{"formula": "NaSc(CN₂)₂", "sg": "No. 60", "xc": "r2SCAN", "net moment [μB/formula unit]": 0.00}
{"formula": "HgZn8Fe3(PO4)8", "sg": "P-1", "xc": "r2SCAN+U", "remark": "the magnetic order is undecided", "net moment [μB/formula unit]": 12.00}
{"formula": "lithium manganese bismuth oxide (LiMnBiO)", "sg": "No. 51", "xc": "r2SCAN", "net moment [μB/formula unit]": 0.00}
{"formula": "copper chromium tungsten sulfide (CuCrWS₄)", "sg": "No. 10", "xc": "r2SCAN", "remark": "another spin order may be lower", "net moment [μB/formula unit]": 1.47}